Computed values

cubic KZnF3(100)/cubic SrZrO3(100) interface / r²SCAN+rVV10 / shortest distance across: 1.89 Å / interface dipole: 0.914 eV
Im-3m Fe(100) on Fd-3m MgAl2O4(100), fit 2 / r²SCAN+rVV10 / shortest distance across: 1.88 Å